DFT results

formula, symmetry, functional, result
Ag3RbSe4Ti, P-43m, r²SCAN+rVV10, first-neighbor distance r(Ti–Se) 2.41 Å; first-neighbor distance r(Ag–Se) 2.68 Å; first-neighbor distance r(Rb–Se) 3.16 Å
C6H4CuNO2, Fdd2, r²SCAN+rVV10, first-neighbor distance r(H–C) 1.08 Å; first-neighbor distance r(C–O) 1.24 Å; first-neighbor distance r(N–C) 1.35 Å; closest C–C contact distance 1.38 Å; first-neighbor distance r(Cu–O) 1.85 Å
HfRhIrIn, F-43m, r2SCAN, first-neighbor distance r(Hf–Ir) 2.80 Å; first-neighbor distance r(Hf–Rh) 2.80 Å; first-neighbor distance r(Rh–In) 2.80 Å
As3RbSn3, Pnma, r²SCAN+rVV10, first-neighbor distance r(Sn–As) 2.60 Å; first-neighbor distance r(Rb–As) 3.47 Å
Nd2O4SeSi, Pbcm, r2SCAN, first-neighbor distance r(Si–O) 1.63 Å; first-neighbor distance r(Nd–O) 2.47 Å; first-neighbor distance r(Nd–Se) 2.98 Å
Br6HgNpRb2, R3, r²SCAN+U, first-neighbor distance r(Np–Br) 2.78 Å; first-neighbor distance r(Rb–Br) 3.46 Å; first-neighbor distance r(Hg–Br) 3.69 Å
YbIr, Pm-3m, r2SCAN, first-neighbor distance r(Yb–Ir) 2.91 Å
Ba2GePd6Pt, C2/m, r2SCAN, first-neighbor distance r(Pd–Ge) 2.45 Å; first-neighbor distance r(Pd–Pt) 2.68 Å; first-neighbor distance r(Ba–Pd) 3.22 Å
barite-type calcium sulfate, -, r2SCAN, first-neighbor distance r(S–O) 1.46 Å; first-neighbor distance r(Ca–O) 2.31 Å
PdSbTb, P6_3/mmc, r2SCAN, first-neighbor distance r(Pd–Sb) 2.62 Å; first-neighbor distance r(Tb–Pd) 3.25 Å
CrHO2Sr, P4/mmm, r2SCAN, first-neighbor distance r(Cr–H) 1.77 Å; first-neighbor distance r(Cr–O) 1.96 Å; first-neighbor distance r(Sr–O) 2.65 Å
Li2Si2Sr3, Pbcm, r2SCAN, first-neighbor distance r(Li–Si) 2.72 Å; first-neighbor distance r(Sr–Si) 3.15 Å
GaNaOSe, Pmc2_1, r2SCAN, first-neighbor distance r(Ga–O) 1.84 Å; first-neighbor distance r(Na–O) 2.37 Å; first-neighbor distance r(Ga–Se) 2.42 Å
GeLa6S2Se3, C2/m, r²SCAN+rVV10, first-neighbor distance r(La–S) 2.95 Å; first-neighbor distance r(La–Ge) 2.98 Å; first-neighbor distance r(La–Se) 3.06 Å
Mg3PtRh2, P-3m1, r2SCAN, first-neighbor distance r(Mg–Rh) 2.66 Å; first-neighbor distance r(Mg–Pt) 2.69 Å
Au3InSc2, P-3m1, r2SCAN, first-neighbor distance r(Sc–Au) 2.81 Å; first-neighbor distance r(Au–In) 2.92 Å
Ag9Ba3Ga2, Immm, r2SCAN, first-neighbor distance r(Ag–Ga) 2.68 Å; closest Ag–Ag contact distance 2.78 Å; first-neighbor distance r(Ba–Ag) 3.32 Å
BiMg5Sb2, Immm, r²SCAN+rVV10, first-neighbor distance r(Mg–Sb) 2.76 Å; first-neighbor distance r(Mg–Bi) 3.25 Å
titanium trichloride, C2/c, r²SCAN+U+rVV10, first-neighbor distance r(Ti–Cl) 2.38 Å
CrO6PbTe, C2, r2SCAN, first-neighbor distance r(Cr–O) 1.84 Å; first-neighbor distance r(Te–O) 1.92 Å; first-neighbor distance r(Pb–O) 2.50 Å
N2RhTi4, Cmcm, r2SCAN, first-neighbor distance r(Ti–N) 2.08 Å; first-neighbor distance r(Ti–Rh) 2.48 Å
C11H10O2, P-1, r²SCAN+rVV10, first-neighbor distance r(C–H) 1.08 Å; first-neighbor distance r(C–O) 1.22 Å; closest C–C contact distance 1.35 Å
Na2Tl3GaBr6, C2/m, r²SCAN+rVV10, first-neighbor distance r(Na–Br) 2.95 Å; first-neighbor distance r(Ga–Br) 3.07 Å; first-neighbor distance r(Tl–Br) 3.22 Å
Cs2Cu3F12Zr, R-3m, r²SCAN+U, first-neighbor distance r(Cu–F) 1.90 Å; first-neighbor distance r(Zr–F) 2.02 Å; first-neighbor distance r(Cs–F) 3.12 Å